## MAX-phase GaTa2C
SevenNet-l3i5 (machine-learned potential) results
remark: without LO-TO splitting
highest Γ-point phonon frequency: 600 cm^-1

## RhSe4 in P21/c
r2SCAN+rVV10 results
partial DOS of Rh 4d states at E_F per eV and Rh atom: 0.39
partial DOS of Se 4p states at E_F per eV and Se atom: 0.50

## Tc8Zr2MgSc in P3m1
r2SCAN results
calculated electronic band gap: 0.00 eV

## TaHf2Ge6 in C222
r2SCAN results
450 nm reflectance: 59 %
550 nm reflectance: 57 %
633 nm reflectance: 58 %
650 nm reflectance: 59 %

## Bi5Sb3 in Cm
r2SCAN+rVV10 results
avg. Bader vol. (Bi): 33.4 Å3
avg. Bader vol. (Sb): 34.7 Å3

## MgBa2AsP in Cmc21
r2SCAN with spin–orbit coupling results
undoped thermopower at 600 K with ∇T along a: -495 μV/K
undoped thermopower at 900 K with ∇T along a: -420 μV/K
S_b (undoped, 600 K): -240 μV/K
S_b (undoped, 900 K): -210 μV/K
Seebeck coefficient along c at zero doping and T = 600 K: -430 μV/K
Seebeck coefficient along c at zero doping and T = 900 K: -378 μV/K

## Zn2SnSb2 in I4cm
r2SCAN+rVV10 results
bulk modulus B: 53 GPa

## trigonal PtSe2 (0001) on top of trigonal CaIr2P2 (0001)
r2SCAN+rVV10 results
remark: this method failed a lab check: work of separation
work of separation per unit area: 1.20 J m⁻²

## Ca4LaO(BO3)3 in Cm
r2SCAN results
maximum thickness-shear electromechanical coupling coefficient k²: 12.3 %
maximum e_31,f of a clamped film: 0.84 C/m2
max. energy harvesting FoM: 5.8 GPa

## CuPtCaSi2(101) surface in I-4m2, Ca termination above Pt and, on the other side, Cu termination above Si
r2SCAN results
mean specific surface energy: 1.22 J m⁻²
azimuthally averaged mean surface stress (tensile > 0): 0.7 N/m

## Cu2As in P4/nmm, (001) surface, ending in Cu over As
r2SCAN results
tensile surface stress τ averaged over in-plane directions: 2.9 N/m

## Sc11Nb3O24 in P1, Fe on Sc's site, site 1a at 0.53 0.28 0.18
r2SCAN with HSE06 band edges results
remark: further charges may be stable
emission FWHM at 300 K for electron capture in charge state +1: 0.75 eV

## BiY6Se3S2 in C2/m
r2SCAN results
calculated electronic band gap: 0.00 eV

## BiNiMgLi in F-43m
HSE06 results
formation energy per atom: -0.28 eV/atom

## Ba3CuNb2O9 (barium copper niobate) in C2/m
r2SCAN+U results
number of electrons in occupied 2p states per O atom: 5.1
oxygen 2p band centre (filled states only, valence band top at zero): -2.00 eV

## Ti3N2(11-26) surface in R-3c
r2SCAN results
work function Φ: 3.20 eV

## PdRuP in F-43m
LAK results
electronic DOS in a window of about ±0.4 eV centered on the Fermi energy: 0.421 states/eV per atom

## Rb2BrClF8 in Immm
r2SCAN results
number of electrons in occupied 2p states per F atom: 5.5
fluorine 2p band centre (filled states only, valence band top at zero): -3.00 eV

## RhCs4O5 in I4
r2SCAN results
hull distance: 26 meV/atom
cohesion energy: 3.44 eV/atom
ρ: 5.17 g cm⁻³

## MgAg2SiSe4 in I-42m, +3% uniaxial strain along [001]
PBEsol results
cell volume per atom: 24.7 Å^3/atom

## HfNi3Si4 in Pm, -4.5% biaxial strain in the (010) plane
PBEsol results
cell volume per atom: 13.0 Å^3/atom

## Al8Fe9Y2 in R-3m
r2SCAN results
Fermi-level density of states: 0.38 per eV per atom

## LaScRh2Ga2 in P-3m1
r2SCAN results
elastic stiffness constant C11: 175 GPa
elastic stiffness constant C12: 92.5 GPa
elastic stiffness constant C13: 65.4 GPa
elastic stiffness constant C33: 126 GPa
elastic stiffness constant C44: 40.8 GPa
elastic stiffness constant C14: 19.9 GPa

## In2CuPd5 in Pbam
r2SCAN results
partial DOS of Pd 4d states at E_F per eV and Pd atom: 0.21
partial DOS of Cu 3d states at E_F per eV and Cu atom: 0.091
partial DOS of In 5s states at E_F per eV and In atom: 0.14
partial DOS of In 5p states at E_F per eV and In atom: 0.21